Fe7 Sn1 [I4/mmm], -1% uniaxial strain along [001] by PBEsol+DMFT => largest persistent d-electron local moment in the paramagnet 2.346 Bohr magnetons, largest instantaneous d-shell magnetic moment 2.610 Bohr magnetons
tetragonal lanthanum vanadate [I4_1/amd] by PET-OMAD-S+D3(BJ) (machine-learned potential) => mean κ_lat (T = 300 K) 3.963 W m⁻¹ K⁻¹, in-plane (⊥ c) lattice thermal conductivity at 300 K 2.990 W m⁻¹ K⁻¹, κL,c(300 K) 5.910 W m⁻¹ K⁻¹, mean phonon thermal conductivity κph at 300 K, excluding phonon-isotope scattering 3.968 W m⁻¹ K⁻¹
Np1 Rb3 S8 Tm3 [R-3m] by r²SCAN+rVV10 (remark: 4f levels left out) => energy above the hull (EAH) 1 meV/atom, D_calc 4.99 g cm⁻³, total mag. moment w/o 4f contribution 3 μB per formula unit
Cl9 Cs3 Lu2 [R-3c] by r²SCAN+rVV10 => computed smallest direct gap 5.58 eV
Al2 Pd5 Y1 [I4/mmm] by r²SCAN => elastic modulus c11 219 GPa, elastic modulus c12 114 GPa, elastic modulus c13 114 GPa, elastic modulus c33 210 GPa, elastic modulus c44 76.4 GPa, elastic modulus c66 69.7 GPa
Ag1 F5 Ti1 [C2/c] by r²SCAN => vibrational free energy F_vib at T = 50 K 47 meV/atom, vibrational free energy F_vib at T = 100 K 42 meV/atom, vibrational free energy F_vib at T = 200 K 24 meV/atom, vibrational free energy F_vib at T = 298 K -3 meV/atom, vibrational free energy F_vib at T = 600 K -126 meV/atom, vibrational free energy F_vib at T = 1000 K -345 meV/atom
As1 Ru1 Ta1 [F-43m] by r²SCAN => √⟨u²⟩ per Cartesian component for Ta at 0 K 0.027 Å, √⟨u²⟩ per Cartesian component for Ru at 0 K 0.031 Å, √⟨u²⟩ per Cartesian component for As at 0 K 0.036 Å
LiCuPu2O2Se2 [P-4m2] by HSE => computed energy gap 1.94 eV
Mn2 Si2 Sm1 [I4/mmm] by r²SCAN => electric field gradient (EFG) Vzz at manganese nuclei 0.06 ×10²¹ V/m², quadrupole asymmetry parameter for manganese 0.00, size of the Mn NMR quadrupolar coupling CQ 0.514 MHz, highest pure quadrupole resonance frequency of manganese 0.154 MHz, electric field gradient (EFG) Vzz at silicon nuclei 2.41 ×10²¹ V/m², quadrupole asymmetry parameter for silicon 0.00
Al1 Ba1 F6 In1 [P3m1] by r²SCAN => hole effective mass mh* in the (001) plane 1.7 mₑ, hole effective mass along [001] 7.6 mₑ
Fd-3m TiW(110) [bcc (110)] on P31c Si3N4(10-10) by r²SCAN+rVV10 (remark: this method failed a lab check: work of separation) => work of interfacial separation 4.19 J/m^2
Al1 Mg3 Zn1 (1 1 0) [C2/m], 8.3 Å film by r²SCAN => density of states within about 0.2 eV of the Fermi energy 0.436 states/eV per atom
Hf1 K1 Li1 Te3 [P2_1/m] by r²SCAN+rVV10 => occupied Te 5p band center relative to the valence band maximum -2.13 eV
Sc4IrPd3 [P4/mmm] by MACE-MPA-0 (machine-learned potential) => softest optical mode frequency at q = 0 (negative if unstable) 54.47 cm-1
Pt4AuCu [P4/mmm] by EAM (force field) => softest optical mode frequency at q = 0 (negative if unstable) 44.85 cm-1
At2 Pb3 Te2 [C2/m] by r²SCAN+rVV10 => per-atom electron population of the occupied Pb(6s) states 2.0, occupied Pb 6s band center relative to the valence band maximum -7.60 eV, per-atom electron population of the occupied Pb(6p) states 1.8, per-atom electron population of the occupied Te(5s) states 1.8, occupied Te 5s band center relative to the valence band maximum -10.50 eV, per-atom electron population of the occupied Te(5p) states 4.4
Au1 Mg1 Pt1 [Cmcm] by r²SCAN => bare Drude plasma energy 5.92 eV, minimum unscreened plasma energy over polarizations 5.40 eV, localised surface plasmon Q factor (−ε1/ε2) for 633 nm light 0.46, solar absorptivity of the opaque material 36 %, daylight transmission at 10 nm thickness 26 %, energy width ΔE of the hyperbolic window 0.00 eV
Ca3 N3 W1 [P6_3/m] by r²SCAN => softest optical mode frequency at q = 0 (negative if unstable) 85.45 cm-1
Ti7FeCo5 [Cm] by SevenNet-0 (machine-learned potential) => formation energy per atom -0.39 eV atom⁻¹
TaFeGa [P-62m] by r²SCAN => magnetic moment 0.00 μB/atom
LiTlThS3 [Cmcm] by r²SCAN+rVV10 => me*[100] 0.91 mₑ, electron effective mass along [010] 1.3 mₑ, electron effective mass along c 1.9 mₑ
Ge1 Ni2 Sc2 [C2/c] by r²SCAN => electric field gradient (EFG) Vzz at scandium nuclei 2.29 ×10²¹ V/m², quadrupole asymmetry parameter for scandium 0.63, size of the Sc NMR quadrupolar coupling CQ 12.2 MHz, highest pure quadrupole resonance frequency of scandium 2.50 MHz, electric field gradient (EFG) Vzz at nickel nuclei 4.55 ×10²¹ V/m², quadrupole asymmetry parameter for nickel 0.20
Co1 Ge2 O6 Zn1 [P-1] by r²SCAN+U => elastic modulus c11 221 GPa, elastic modulus c12 77.2 GPa, elastic modulus c13 82.0 GPa, elastic modulus c22 205 GPa, elastic modulus c23 91.2 GPa, elastic modulus c33 201 GPa
Cr5 Ir6 W1 [P2/m] by r²SCAN => N_5d(EF) of W in states/(eV·W atom) 0.47, N_3d(EF) of Cr in states/(eV·Cr atom) 0.78, N_5d(EF) of Ir in states/(eV·Ir atom) 0.53